crystal  space group  theory  result
Sc3NS2  Immm  DFT-r2SCAN  unit cell volume 186.6 Å³; number of formula units Z 2
CoPtO4  Pmn21  DFT-r2SCAN  unit cell volume (Z = 2) 115.7 Å³
Y$_{3}$PS$_{2}$  #164  DFT-PBEsol  unit cell volume 125.2 Å³; number of formula units Z 1
ordered Sn$_{0.25}$Ge$_{0.75}$Se  #47  rSCAN  unit cell volume 187.9 Å³; number of atoms in the cell 8; volume per atom 23.49 Å³
CoZrSi$_{3}$  #65  DFT-r2SCAN  unit cell volume (Z = 4) 297.0 Å³; volume per atom 14.85 Å³
popovite (Cu$_{5}$O$_{10}$As$_{2}$)  -  r²SCAN+U  unit cell volume (17 atoms) 203.3 Å³
Al$_{9}$Si$_{2}$O$_{19}$B  #8  DFT-r2SCAN  unit cell volume (62 atoms) 654.1 Å³; volume per atom 10.55 Å³
Nb$_{3}$TaC$_{2}$N$_{2}$  #187  DFT-r2SCAN  unit cell volume 87.19 Å³; number of formula units Z 1
Bi$_{2}$TlIn  #122  r²SCAN+SOC  unit cell volume 647.3 Å³; number of atoms in the cell 16; volume per atom 40.46 Å³
CuMn$_{3}$La$_{2}$Ge$_{4}$  #115  DFT-r2SCAN  unit cell volume 193.5 Å³; number of formula units Z 1
VCa$_{2}$O$_{4}$  #227  DFT-r2SCAN  unit cell volume (Z = 8) 737.5 Å³
Hg$_{3}$CdZn$_{2}$Te$_{6}$  #8  Stillinger-Weber (force field)  unit cell volume 764.8 Å³; number of atoms in the cell 24
ZnAgCd$_{2}$Sr  #42  DFT-PBEsol  unit cell volume 463.7 Å³; number of formula units Z 4; volume per atom 23.18 Å³
cubic PbCsBr$_{3}$  #221  PBE+D3(BJ)  unit cell volume (5 atoms) 208.7 Å³
C15 Al$_{2}$Ca  #227  WC  unit cell volume 501.2 Å³; number of formula units Z 8; volume per atom 20.88 Å³
α-RbN$_{3}$  -  DFT-r2SCAN  unit cell volume 298.1 Å³; number of formula units Z 4
Al$_{3}$Ni  #47  DFT-HSE06  unit cell volume 55.75 Å³; number of formula units Z 1; volume per atom 13.94 Å³
Al$_{5}$V$_{2}$  #127  DFT-PBEsol  unit cell volume 215.8 Å³; number of formula units Z 2; volume per atom 15.42 Å³
Cu$_{3}$CrP$_{4}$O$_{16}$  #6  DFT-r2SCAN  unit cell volume (Z = 1) 285.4 Å³
bixbyite In$_{2}$O$_{3}$  #206  r²SCAN+D4  unit cell volume (Z = 16) 1041 Å³; volume per atom 13.01 Å³
Hf3Zn3C  Fd-3m  DFT-r2SCAN  unit cell volume (112 atoms) 1744 Å³; volume per atom 15.57 Å³
MoWTaSi$_{6}$  #8  SevenNet-0 (machine-learned potential)  unit cell volume 252.8 Å³; number of formula units Z 2; volume per atom 14.05 Å³
cyanospinel K$_{2}$ZnC$_{4}$N$_{4}$  -  vdW-DF2  unit cell volume 2017 Å³; number of atoms in the cell 88
GaInCu$_{2}$Se$_{3}$S  #1  DFT-HSE06  unit cell volume 181.1 Å³; number of formula units Z 1; volume per atom 22.64 Å³